DFT results

Compound; Symmetry; Theory; Result
monoclinic ordered Sn0.25Ge0.125Si0.625; Pm; HISS; "cell volume 187.5 Å³; number of atoms in the cell 8; volume per atom 23.44 Å³"
orthorhombic Pb2 S1 Sn1 Te2; Imm2; HSE12; "cell volume (12 atoms) 374.9 Å³; volume per atom 31.24 Å³"
monoclinic Ga1 In5 P4 Sb2; Cm; PBEsol; "cell volume 653.1 Å³; number of formula units Z 2"
monoclinic Ca2 Fe1 Nb1 O6; P21/c; r²SCAN+U; "cell volume 235.0 Å³; number of formula units Z 2"